Q: What does PET-OMAD-S (machine-learned potential) give for CaTaGe (#129)?
A: The unit cell volume (Z = 2) is 127.7 Å³.

Q: What does r2SCAN meta-GGA give for Dy$_2$PdGeO$_6$ (#14)?
A: The unit cell volume is 532.0 Å³ and the number of formula units Z is 4.

Q: What does r2SCAN+rVV10 give for Tl$_2$TeBr$_4$ (#139)?
A: The cell volume V is 484.1 Å³ and the number of formula units Z is 2.

Q: What does GFN1-xTB (tight binding) give for Ti$_2$TaMoS$_8$ (#25) (remark: doubtful: it relaxed to a cell whose proportions differ from the given one's by over 8%)?
A: The volume of the conventional unit cell is 203.9 Å³ and the number of formula units Z is 1.